DFT results

SrCa5Br12 (No. 12) was studied in r2SCAN+rVV10, where its unit-cell volume equals 1183 Å³ and its number of atoms in the cell equals 36.